Simulation summary

We ran r2SCAN on K4Sr8Nb5V7O36 (I-4m2) and found that its cell volume V is 1451 Å³ and its number of formula units Z is 2. When La3LuSe4F4 (Imm2) is calculated with PBEsol, the cell volume V is 591.0 Å³ and the number of formula units Z is 2. We ran MS1 on La3PdAl3Si2 (P-62m) and found that its cell volume V is 197.2 Å³ and its number of formula units Z is 1. We ran r2SCAN on HfO2 (P42/nmc) and found that its cell volume V is 66.54 Å³ and its number of atoms in the cell is 6. We ran LDA on CaLaPTe (R3m) and found that its cell volume V (hexagonal axes) is 340.0 Å³ and its number of formula units Z is 3. When Si-III is calculated with WC, the cell volume V is 289.1 Å³ and the number of atoms in the cell is 16. When LiV2Cl6 (Pnnm) is calculated with r2SCAN, the cell volume V is 366.5 Å³, the number of atoms in the cell is 18 and the volume per atom is 20.36 Å³. We ran r²SCAN+rVV10 on calcite-type AlBO3 (R-3c) and found that its cell volume V (hexagonal axes) is 235.5 Å³ and its number of atoms in the cell is 30. When BaZrO2 (R3m) is calculated with SevenNet-0 (machine-learned potential), the cell volume V (hexagonal axes) is 252.3 Å³ and the number of atoms in the cell is 12. We ran r2SCAN on YAgSn (P63mc) and found that its cell volume V is 142.8 Å³ and its number of atoms in the cell is 6. We ran B3LYP on alpha-AgGaO2 (R-3m) and found that its cell volume V (hexagonal axes, 12 atoms) is 149.4 Å³ and its volume per atom is 12.45 Å³. When LaTh3C2N2 (R-3m) is calculated with r2SCAN, the cell volume V (hexagonal axes, Z = 3) is 449.5 Å³ and the volume per atom is 18.73 Å³. When Ta4GaAlC2 (P-6m2) is calculated with SOGGA, the cell volume V is 111.9 Å³ and the number of formula units Z is 1. We ran PET-MAD-S 1.6 (machine-learned potential) on Al3B5N8 (Cm) and found that its cell volume V (Z = 2) is 365.1 Å³. We ran PBEsol on Hg2STe (R-3m) and found that its cell volume V (hexagonal axes) is 283.8 Å³, its number of formula units Z is 3 and its volume per atom is 23.65 Å³. We ran PBE on alpha-Gd and found that its cell volume V is 67.02 Å³ and its number of atoms in the cell is 2. When CaLi2SiTe4 (I-42m) is calculated with PET-OMat-S (machine-learned potential), the cell volume V is 468.2 Å³, the number of atoms in the cell is 16 and the volume per atom is 29.26 Å³. We ran r2SCAN on Rb2NiSb2 (Cmcm) and found that its cell volume V is 687.2 Å³, its number of formula units Z is 4 and its volume per atom is 34.36 Å³. When Ag2BiTaO6 (R-3) is calculated with r2SCAN, the cell volume V (hexagonal axes) is 381.6 Å³ and the number of formula units Z is 3. We ran PBE on Ge3Sn3N8 (C2) and found that its cell volume V is 379.3 Å³ and its number of formula units Z is 2. We ran HISS on VIr (I41/amd) and found that its cell volume V (8 atoms) is 106.7 Å³ and its volume per atom is 13.34 Å³. When HfH2SeS (C2/m) is calculated with r²SCAN+D3(BJ)-ATM, the cell volume V is 406.2 Å³ and the number of formula units Z is 4. We ran PBEsol on Na4In4As3P (P1) and found that its cell volume V is 313.3 Å³ and its number of formula units Z is 1. When LaMnGaO5 (Pbam) is calculated with r²SCAN+U, the cell volume V is 380.2 Å³ and the number of atoms in the cell is 32. We ran PBE on Ga3Al2PAs4 (R3m) and found that its cell volume V (hexagonal axes) is 692.1 Å³ and its number of atoms in the cell is 30. We ran r2SCAN on ScZr3N4 (C2/m) and found that its cell volume V is 190.1 Å³ and its number of formula units Z is 2. When TiSiTe (P4/nmm) is calculated with r2SCAN, the cell volume V is 125.4 Å³ and the number of atoms in the cell is 6. When BaAl4 (I4/mmm) is calculated with PBE, the cell volume V is 237.6 Å³ and the number of atoms in the cell is 10. When MgTlInZnF6 (F-43m) is calculated with AM05+U, the cell volume V (40 atoms) is 539.1 Å³. We ran PET-OMat-S (machine-learned potential) on WGe2SiO8 (Cmm2) and found that its cell volume V is 239.3 Å³ and its number of formula units Z is 2. We ran PBEsol on PbZnTe2 (P-4m2) and found that its cell volume V (4 atoms) is 144.1 Å³. When Zn2GeO4 (R-3) is calculated with revTPSS, the cell volume V (hexagonal axes) is 1720 Å³ and the number of atoms in the cell is 126.